First-principles data

Task: estimate the r2SCAN result for a neutral Se vacancy (4-fold site) in Cs2Li2ThSe4 (C2/m) (27-atom cell).
Answer: calculated widest DOS gap near the Fermi level EF 2.279 eV and calculated E_LUMO − E_HOMO 0.071 eV

Q: What does r2SCAN give for Al8 Mg1 (I4/mmm, No. 139)?
A: The R(450 nm) is 90 %, the R(550 nm) is 89 %, the R(633 nm) is 88 % and the R(650 nm) is 87 %.

Q: What does r2SCAN give for Rb2HPO4·2H2O (P21/c)?
A: The splitting of the top two valence bands is 0.00 eV.

Task: estimate the r2SCAN+rVV10 result for As1 Se3 Te1 (P21/m, No. 11).
Answer: ħω_p (intraband, unscreened) 2.11 eV, smallest principal value of unscreened ħω_p 0.66 eV, lowest plasmon energy 6.39 eV, solar absorptivity of the opaque material 46 %, light transmittance τv of a 10 nm layer 17 % and spectral width of the hyperbolic regime 0.03 eV

Q: What does r2SCAN give for Au4 Cu1 Pd3 (C2/m, No. 12)?
A: The interband imaginary permittivity ε″ at 0.5 eV is 38, the interband imaginary permittivity ε″ at 0.75 eV is 22, the interband imaginary permittivity ε″ at 1 eV is 23, the interband imaginary permittivity ε″ at 1.25 eV is 22, the interband imaginary permittivity ε″ at 1.5 eV is 20 and the interband imaginary permittivity ε″ at 2 eV is 15.

Task: estimate the r2SCAN result for Y6Zn5Ge (Cmmm).
Answer: principal EFG component Vzz at the Ge site 1.81 ×10²¹ V/m², germanium electric field gradient (EFG) asymmetry parameter 0.64, absolute value of eQV_zz/h at the germanium nucleus 8.59 MHz and position of the highest-frequency peak in the germanium NQR spectrum 1.38 MHz

Task: estimate the r2SCAN+D3(BJ) result for Bi2OS2 (P4/nmm).
Answer: atomic volume 21.7 Å³ per atom

Q: What does r2SCAN give for neutral Ti on the Ga site (Ti_Ga) in Ga1 Ti2 (I4/mmm, No. 139) (27-atom cell, Ga-rich)?
A: The defect formation energy is 1.84 eV.

Task: estimate the r2SCAN result for Li1 O6 Rb1 V2 (C2/c, No. 15).
Answer: absolute value of eQV_zz/h at the lithium nucleus 0.110 MHz, position of the highest-frequency peak in the lithium NQR spectrum 0.061 MHz, principal EFG component Vzz at the V site -3.70 ×10²¹ V/m², vanadium electric field gradient (EFG) asymmetry parameter 0.02, absolute value of eQV_zz/h at the vanadium nucleus 4.65 MHz and position of the highest-frequency peak in the vanadium NQR spectrum 0.996 MHz

Task: estimate the r2SCAN+U result for Ba4 Ca1 Mo3 O12 (Immm, No. 71).
Answer: Pugh ratio (K/G) 1.68, longitudinal wave velocity 6.44 km/s, transverse sound velocity 3.71 km/s, average speed of sound 4.12 km/s, Debye temperature 507 K and κL,min 1.3 W m-1 K-1

Task: estimate the r2SCAN result for the 99Ru Mössbauer resonance in Mg4 Ru1 (I4/m, No. 87).
Answer: δ(Ru) relative to metallic Ru -0.51 mm/s, Ru quadrupole coupling constant -0.37 mm/s, principal EFG component Vzz at the Ru site -4.76 ×10²¹ V/m² and ruthenium electric field gradient (EFG) asymmetry parameter 0.00

Task: estimate the r2SCAN + spin-orbit coupling result for Ge1 S4 Sc2 (Pnma, No. 62).
Answer: intrinsic electron or hole concentration at 900 K 3e+16 cm^-3

Task: estimate the r2SCAN result for Ag2 Al6 Mo1 Ni1 (Amm2, No. 38) (-1% uniaxial strain along [100]).
Answer: atomic volume 14.8 Å³ per atom

Task: estimate the r2SCAN+rVV10 result for Ge0.28Si0.06Sb0.07Te0.59 glass (remark: a learned potential made the glass).
Answer: mass density ρm 5.336 g/cc, Young's modulus E 22.942 GPa, mean coordination number (MCN) 2.794, average bond length 2.717 Å and formation energy relative to the pure elements 0.039 eV/atom

Task: estimate the r2SCAN result for C1 Ge1 Ta1 V1 (P-6m2, No. 187).
Answer: ħω_p (intraband, unscreened) 4.05 eV, smallest principal value of unscreened ħω_p 3.56 eV, lowest plasmon energy 21.95 eV, solar absorptivity of the opaque material 42 %, light transmittance τv of a 10 nm layer 26 % and spectral width of the hyperbolic regime 0.00 eV

Task: estimate the HSE06 result for Ni4 O8 Si1 Sn1 (F-43m, No. 216) (at 2 GPa).
Answer: net spin moment 0.57 Bohr magnetons per atom

Task: estimate the PBEsol result for Cd3 Sn2 Te5 (C2/m, No. 12).
Answer: lowest zone-center optical phonon frequency (negative if imaginary) 35.61 1/cm

Q: What does PBEsol give for C1 Cd1 Hf2 (R3m, No. 160) (remark: without LO-TO splitting)?
A: The highest phonon wavenumber at q = 0 (without LO–TO splitting) is 613 1/cm.

Q: What does r2SCAN give for In2Sn (Fm-3m)?
A: The volume-normalised absorption cross-section of a small spherical particle in water over 400–700 nm is 9.7 μm²/μm³ and the volume-normalised absorption cross-section of a small spherical particle in water over 700–1350 nm is 2.3 μm²/μm³.

Q: What does r2SCAN+rVV10 give for In1 O6 Sb1 Zr1 (P21, No. 4)?
A: The mass per unit volume is 6.33 g/cc, the E_hull (compound itself excluded from the hull) is 37 meV per atom and the cohesive energy is 5.59 eV/atom.

Q: What does r2SCAN give for La2MgPt2Al3 (Cm)?
A: The CIELAB lightness L* is 80, the CIELAB a* (+ red, − green) is 0.00, the b* is 3 and the CIELAB chroma C* is 3.

Task: estimate the r2SCAN+rVV10 result for In2 La1 Se4 Y1 (P2/m, No. 10).
Answer: occupation n_5p per In atom 0.9, occupation n_4p per Se atom 4.6 and Se 4p-band center vs. VBM (occupied states) -3.06 eV

Q: What does r2SCAN give for Cu1 Fe1 Pd6 (P4/mmm, No. 123)?
A: The R(450 nm) is 66 %, the R(550 nm) is 68 %, the R(633 nm) is 71 % and the R(650 nm) is 71 %.

Task: estimate the r2SCAN+rVV10 result for Sb2 Y6 Zn1 (P-62m, No. 189).
Answer: density of states at the Fermi level 0.38 per eV per atom